Computed values

With DFT-r2SCAN, we obtain for strontium orthotellurate (space group R-3) a nearest neighbours (Te–O) of 1.94 Å and a nearest neighbours (Sr–O) of 2.45 Å.
Calculations on KPbPmBr6 (space group P-31c) with r2SCAN+rVV10 yield a nearest neighbours (Pm–Br) of 2.87 Å, a nearest neighbours (Pb–Br) of 3.02 Å and a nearest neighbours (K–Br) of 3.24 Å.
Calculations on Am2AuP2O (space group C2/m) with DFT-r2SCAN yield a nearest neighbours (P–P) of 2.17 Å, a nearest neighbours (Am–O) of 2.29 Å and a nearest neighbours (Au–P) of 2.41 Å.
With DFT-r2SCAN, we obtain for ZrIr5Al4 (space group P4/mmm) a nearest neighbours (Ir–Al) of 2.57 Å and a nearest neighbours (Zr–Ir) of 2.89 Å.
Calculations on RbTl3F6 (space group P21/c) with DFT-r2SCAN yield a nearest neighbours (Tl–F) of 2.17 Å and a nearest neighbours (Rb–F) of 2.75 Å.
With DFT-r2SCAN, we obtain for LaAuSn (space group F-43m) a nearest neighbours (Au–Sn) of 3.02 Å and a nearest neighbours (La–Au) of 3.02 Å.
With DFT-r2SCAN, we obtain for NaTl3Mo2O8 (space group P-3m1) a nearest neighbours (Mo–O) of 1.77 Å, a nearest neighbours (Na–O) of 2.45 Å and a nearest neighbours (Tl–O) of 2.49 Å.
Calculations on YSc2RhAl3Si2 (space group Amm2) with DFT-r2SCAN yield a nearest neighbours (Rh–Al) of 2.54 Å, a nearest neighbours (Al–Si) of 2.55 Å, a nearest neighbours (Sc–Rh) of 2.75 Å and a nearest neighbours (Y–Rh) of 2.88 Å.
Calculations on SrRu3Sn6 (space group Cmcm) with DFT-r2SCAN yield a nearest neighbours (Ru–Sn) of 2.56 Å and a nearest neighbours (Sr–Sn) of 3.47 Å.
Calculations on Zr2Co3CuAl2 (space group P3m1) with DFT-r2SCAN yield a nearest neighbours (Co–Co) of 2.41 Å, a nearest neighbours (Co–Al) of 2.50 Å, a nearest neighbours (Cu–Al) of 2.52 Å and a nearest neighbours (Zr–Co) of 2.66 Å.
With DFT-r2SCAN, we obtain for Li2YReN4 (space group C2) a nearest neighbours (Re–N) of 1.80 Å, a nearest neighbours (Li–N) of 1.97 Å and a nearest neighbours (Y–N) of 2.22 Å.
With r2SCAN+rVV10, we obtain for Nd7S6Cl9 (space group P2/c) a nearest neighbours (Nd–S) of 2.74 Å and a nearest neighbours (Nd–Cl) of 2.75 Å.
Calculations on Fe2MnAl (space group I4mm) with DFT-r2SCAN yield a nearest neighbours (Fe–Fe) of 2.56 Å and a nearest neighbours (Mn–Al) of 2.56 Å.
Calculations on Ca3Cu4Zn4 (space group Immm) with DFT-r2SCAN yield a nearest neighbours (Cu–Cu) of 2.43 Å, a nearest neighbours (Cu–Zn) of 2.43 Å and a nearest neighbours (Ca–Cu) of 3.10 Å.
Calculations on TaFe4B2 (space group Cmmm) with DFT-r2SCAN yield a nearest neighbours (B–B) of 1.72 Å, a nearest neighbours (Fe–B) of 2.14 Å and a nearest neighbours (Ta–B) of 2.51 Å.
Calculations on Rb2TeI2Br4 (space group I4/mmm) with r2SCAN+rVV10 yield a nearest neighbours (Te–Br) of 2.71 Å, a nearest neighbours (Te–I) of 2.93 Å and a nearest neighbours (Rb–I) of 3.86 Å.
Calculations on Zr8In2C3N3 (space group P-3m1) with DFT-r2SCAN yield a nearest neighbours (Zr–C) of 2.24 Å, a nearest neighbours (Zr–N) of 2.27 Å and a nearest neighbours (Zr–In) of 3.13 Å.
Calculations on EuYAl6(BO3)8 (space group C2) with DFT-r2SCAN yield a nearest neighbours (B–O) of 1.36 Å, a nearest neighbours (Al–O) of 1.84 Å, a nearest neighbours (Y–O) of 2.29 Å and a nearest neighbours (Eu–O) of 2.35 Å.
Calculations on Na3MnH8 (space group I-42m) with DFT-r2SCAN yield a nearest neighbours (Mn–H) of 1.54 Å and a nearest neighbours (Na–H) of 2.25 Å.
Calculations on CaNiBN (space group P4/nmm) with DFT-r2SCAN yield a nearest neighbours (B–N) of 1.39 Å, a nearest neighbours (Ni–B) of 2.10 Å and a nearest neighbours (Ca–N) of 2.45 Å.
With DFT-r2SCAN, we obtain for YZn3Ga (space group I4mm) a nearest neighbours (Zn–Ga) of 2.40 Å, a nearest neighbours (Zn–Zn) of 2.49 Å and a nearest neighbours (Y–Ga) of 3.13 Å.
Calculations on EuLuPd2 (space group P4/mmm) with DFT-r2SCAN yield a nearest neighbours (Lu–Pd) of 2.90 Å and a nearest neighbours (Eu–Pd) of 3.20 Å.
Calculations on Pd5BiSe (space group P4/mmm) with DFT-r2SCAN yield a nearest neighbours (Pd–Se) of 2.56 Å, a nearest neighbours (Pd–Bi) of 2.91 Å and a nearest neighbours (Pd–Pd) of 2.91 Å.
Calculations on Li3Cu2PtO6 (space group C2/m) with DFT-r2SCAN yield a nearest neighbours (Cu–O) of 2.00 Å, a nearest neighbours (Pt–O) of 2.01 Å and a nearest neighbours (Li–O) of 2.08 Å.